Formula, Symmetry, System, Method, Result
zinc-blende BePo, F-43m, at 300 K, DFT (r2SCAN), median free path (heat carriers) 150 nm; median speed (heat carriers) 1.8 km/s; median lifetime (heat carriers) 96 ps
CoHfS3, P3m1, -, r²SCAN+rVV10, density 5.42 g/cm³; energy above competing phases 25 meV/atom; cohesive energy 5.44 eV/atom; states at Fermi level 0.09 per eV per atom
K3WF7, Cm, -, r²SCAN+U, volume 16.9 Å³/atom
VP4 deposited on InAlAs2(001), -, -, DFT (r2SCAN), interface energy 1.01 J/m²